With r²SCAN, we obtain for monoclinic TiBa2O4 a vibrational free energy (50 K) of 53 meV/atom, a vibrational free energy (100 K) of 49 meV/atom, a vibrational free energy (200 K) of 34 meV/atom, a vibrational free energy (298 K) of 10 meV/atom, a vibrational free energy (600 K) of -103 meV/atom and a vibrational free energy (1000 K) of -310 meV/atom.
Calculations on A-site-ordered perovskite Fe4Cu3PrO12 with r2SCAN+U yield a vibrational free energy (50 K) of 67 meV/atom, a vibrational free energy (100 K) of 66 meV/atom, a vibrational free energy (200 K) of 59 meV/atom, a vibrational free energy (298 K) of 45 meV/atom, a vibrational free energy (600 K) of -35 meV/atom and a vibrational free energy (1000 K) of -197 meV/atom.
With r²SCAN, we obtain for monticellite (MgCaSiO4) a vibrational free energy (50 K) of 82 meV/atom, a vibrational free energy (100 K) of 81 meV/atom, a vibrational free energy (200 K) of 75 meV/atom, a vibrational free energy (298 K) of 62 meV/atom, a vibrational free energy (600 K) of -9 meV/atom and a vibrational free energy (1000 K) of -157 meV/atom.
With r²SCAN, we obtain for Na4Zr2Si3O12 [R-3c] a vibrational free energy (50 K) of 74 meV/atom, a vibrational free energy (100 K) of 72 meV/atom, a vibrational free energy (200 K) of 62 meV/atom, a vibrational free energy (298 K) of 44 meV/atom, a vibrational free energy (600 K) of -45 meV/atom and a vibrational free energy (1000 K) of -217 meV/atom.
With r²SCAN, we obtain for barium copper scandium sulfide (BaCuScS3) [Cmcm, orthorhombic] a vibrational free energy (50 K) of 34 meV/atom, a vibrational free energy (100 K) of 31 meV/atom, a vibrational free energy (200 K) of 13 meV/atom, a vibrational free energy (298 K) of -15 meV/atom, a vibrational free energy (600 K) of -143 meV/atom and a vibrational free energy (1000 K) of -372 meV/atom.
Calculations on double perovskite MoMgSr2O6 [I4/m, tetragonal] with r²SCAN yield a vibrational free energy (50 K) of 62 meV/atom, a vibrational free energy (100 K) of 60 meV/atom, a vibrational free energy (200 K) of 49 meV/atom, a vibrational free energy (298 K) of 31 meV/atom, a vibrational free energy (600 K) of -63 meV/atom and a vibrational free energy (1000 K) of -243 meV/atom.
Calculations on full-Heusler FeCo2Ge with r²SCAN yield a vibrational free energy (50 K) of 39 meV/atom, a vibrational free energy (100 K) of 37 meV/atom, a vibrational free energy (200 K) of 25 meV/atom, a vibrational free energy (298 K) of 2 meV/atom, a vibrational free energy (600 K) of -110 meV/atom and a vibrational free energy (1000 K) of -318 meV/atom.
With r²SCAN, we obtain for Hg4OF6 [P63mc] a vibrational free energy (50 K) of 34 meV/atom, a vibrational free energy (100 K) of 29 meV/atom, a vibrational free energy (200 K) of 7 meV/atom, a vibrational free energy (298 K) of -24 meV/atom, a vibrational free energy (600 K) of -163 meV/atom and a vibrational free energy (1000 K) of -406 meV/atom.